Calculated properties

## SrAg4Sb2 (space group R-3m), holes
HSE06+SOC results
Seebeck coefficient S at room temperature and doping concentration 1e+18 cm⁻³: -15 μV/K
Seebeck coefficient S at room temperature and doping concentration 1e+19 cm⁻³: -14 μV/K
Seebeck coefficient S at room temperature and doping concentration 1e+20 cm⁻³: -13 μV/K
Seebeck coefficient S at room temperature and doping concentration 1e+21 cm⁻³: 11 μV/K

## C12H24Si3 (space group Fdd2)
r2SCAN+rVV10 results
E_hull: 142 meV/atom
cohesive energy of the solid: 4.29 eV per atom
D_calc: 1.05 g/cm³

## InTaO4 (indium tantalate) (space group C2/m), conduction electrons
HSE06+SOC results
(PF/τ)_max (300 K): 3.3 ×10¹⁰ W/(m K² s)
(PF/τ)_max (600 K): 8.6 ×10¹⁰ W/(m K² s)
(PF/τ)_max (900 K): 15 ×10¹⁰ W/(m K² s)

## Sr2SnN2 (space group Cmce)
r2SCAN results
rigidity modulus: 42.9 GPa
elastic modulus (E): 105 GPa
lateral contraction ratio ν: 0.23
D_calc: 5.30 g/cm³
bulk modulus under hydrostatic loading: 65.0 GPa
AU: 0.03

## Pd3Cd (space group I4/mmm)
r2SCAN results
mean atomic volume: 15.9 Å³ per atom

## Sc2GaTe (space group Cmcm)
r2SCAN results
unscreened plasma energy of the conduction electrons: 2.59 eV
unscreened plasma energy (minimum over polarisation directions): 1.73 eV
lowest plasmon frequency: 15.65 eV
solar absorptance αs (opaque): 56 %
daylight transmittance of a 10 nm film: 42 %
energy width ΔE of the hyperbolic window: 0.00 eV

## RbAlSe2 (space group I4/mcm)
PBEsol results
remark: without LO-TO splitting
maximum zone-center phonon frequency (no LO-TO splitting): 395 cm^-1

## WMo2Te4Se2 (space group P3m1)
r2SCAN+rVV10 results
average Bader volume per W atom: 15.2 Å³
average Bader volume per Mo atom: 15.7 Å³
average Bader volume per Te atom: 30.2 Å³
average Bader volume per Se atom: 27.2 Å³